First-principles data

Q: What does PET-OMat-S+D3(BJ) (machine-learned potential) give for Ti_Sc in RbScGeBr6 [P312, #149] (1 in every 6 substituted)?
A: The energy of substitution is 2.34 eV.

Task: estimate the DFT (PBEsol) result for Al_Ta in M-type LuTaO4 (1 in every 4 substituted).
Answer: energy of substitution 5.39 eV

Q: What does DFT (PBEsol) give for Sb substituting for Zn in ZnIn3AsTe4 [P1] (1 in 4)?
A: The energy of substitution is 2.11 eV.

Q: What does HSE06 hybrid DFT give for Bi_Se in MgCd2SSe2 [Imm2, #44] (1 in every 10 substituted)?
A: The energy of substitution is 3.16 eV.

Task: estimate the r2SCAN meta-GGA result for Sb substituting for Al in double perovskite Sr2AlTaO6 [Fm-3m] (1 in 4).
Answer: energy of substitution 8.14 eV

Q: What does HSE06 hybrid DFT give for Pb_Ge in ordered Sn0.8Ge0.2Se [I4, #79] (1 in every 4 substituted)?
A: The energy of substitution is -0.87 eV.

Task: estimate the DFT-LDA result for Pd substituting for Mo in Mo [Im-3m] (1 in 32) (remark: doubtful: it includes the strain energy of another functional's geometry).
Answer: energy of substitution 0.75 eV

Task: estimate the MACE-MPA-0 (machine-learned potential) result for La_Ba in BaPt3 [R-3m, #166] (1 in every 8 substituted).
Answer: energy of substitution -0.60 eV